Computed values

Sc5InAl2 in I4/mcm, neutral In_Sc defect (12-fold site), 32-atom supercell, referenced to the pure elements by HSE06 (remark: doubtful: it includes the strain energy of another functional's geometry) => formation energy 0.52 eV
Ba4MnPu3O12 in Fmm2 by r2SCAN => sizes of spin moments (with spin-orbit coupling, Mn) 3.33 μB
Li2HgSnF8 in Cmmm by r2SCAN shifted to the HSE06 gap => refractive index at long wavelengths 1.52, electronic permittivity 2.30, refractive index at 589 nm 1.53, birefringence at long wavelengths 0.081, birefringence at 589 nm 0.088, Abbe number 60
Li3CuO3 in P42/mnm by r2SCAN + SOC (remark: The undoped crystal's own electrons and holes change the coefficient by 10 μV/K or more up to 10¹⁸ per cm³ at 900 K, and the second set's often at heavier doping and lower temperature too. Those values hang on the gap, and on giving electrons and holes the same relaxation time. r2SCAN usually makes a gap too narrow; The holes are so heavy that they may hop rather than move in bands, which the calculation assumes) => undoped conductivity over relaxation time (900 K) 0.00097 ×10¹⁸ per Ω m s
CsAuH4 in C2/c by r2SCAN => calculated band gap 4.14 eV
dicalcium plumbide in Pnma, Sb_Pb defect, Δμ at the growth limit of lowest defect ΔHf by r2SCAN with HSE06 band edges (remark: further charges may be stable) => formation energy with Fermi level in mid gap 0.22 eV
HfAgSi in P-6m2 by r2SCAN => shear modulus 53.3 GPa, Young's modulus 142 GPa, Poisson ratio 0.34, density 10.2 g/cm³, hydrostatic bulk modulus 142 GPa, universal anisotropy index 1.1
PtGe3Ni2Si3 in Amm2, 12 GPa by r2SCAN => volume 13.6 Å³/atom
Hg3PI3 in Pm by DSH => calculated smallest direct gap 1.927 eV
AgBS2 in Ima2 by r2SCAN+rVV10 => shear modulus 26 GPa, Young's modulus 68 GPa
Zn2NiSeO6 in C2/c by r2SCAN+U and HSE06 => static dielectric constant 11.2
CuGa2AsSe2 in I-4m2 by HSE06 => calculated band gap 0.89 eV